First-principles data

We ran r²SCAN on La5AuGa4 (P4/mmm) and found that its d_NN(La–Ga) is 3.25 angstrom and its d_NN(La–Au) is 3.28 angstrom.
When NbBSe (R-3m) is calculated with r²SCAN+D3(BJ) (remark: without LO-TO splitting), the maximum zone-center phonon frequency (no LO-TO splitting) is 667 cm⁻¹.
We ran r²SCAN+U on Ba2FeO4 (P21/c) and found that its elastic stiffness C11 is 101 GPa, its elastic stiffness C12 is 42.1 GPa, its elastic stiffness C13 is 44.1 GPa, its elastic stiffness C22 is 135 GPa, its elastic stiffness C23 is 50.5 GPa and its elastic stiffness C33 is 96.8 GPa.
When the (101) La3CBi surface (Pnma) (top layer La, then Bi) is calculated with r²SCAN+rVV10, the workfunction is 2.9 eV.
We ran r²SCAN+rVV10 on the (100) alpha-MoO3 surface (Pnma) (top layer O, then Mo, from the bulk band edges) and found that its conduction band minimum below the vacuum level is 6.5 eV. In the lab, MoO3 (Pnma) shows a surface electron affinity of 6.4 eV.
We ran r²SCAN+U on NaUCl5 (C2/c) and found that its n-type DOS effective mass is 29 m_e, its effective density of states for electrons at T = 300 K is 3.8e+21 cm^-3, its energy separation to the next conduction band of the same spin is 0.34 eV, its m_h is 43 m_e, its valence band DOS mass is 16 m_e and its N_v at 300 K is 1.7e+21 cm^-3.
We ran r²SCAN on Nb4Pd (Fmmm) and found that its elastic stiffness C11 is 226 GPa, its elastic stiffness C12 is 155 GPa, its elastic stiffness C13 is 156 GPa, its elastic stiffness C22 is 255 GPa, its elastic stiffness C23 is 144 GPa and its elastic stiffness C33 is 262 GPa.
When Ge3Te2Se (P-3m1) is calculated with HSE06, the calculated smallest valence-to-conduction band separation at the same k-point is 0.42 eV, the calculated band gap with SOC is 0.27 eV and the calculated lowest direct energy gap with spin–orbit effects is 0.27 eV.